DFT (r2SCAN) run on Al3AgLa2 (Cm, no. 8) finished: average interband dielectric loss factor ε″ over the 800–2500 nm band = 40
DFT (r2SCAN) run on AgPt3Ca4 (R-3m, no. 166) finished: average interband dielectric loss factor ε″ over the 800–2500 nm band = 29
r²SCAN+rVV10 run on Ag2SnSbS4 (Pmn21) finished: average interband dielectric loss factor ε″ over the 800–2500 nm band = 12
DFT (r2SCAN) run on HfPt5P (P4/mmm) finished: average interband dielectric loss factor ε″ over the 800–2500 nm band = 27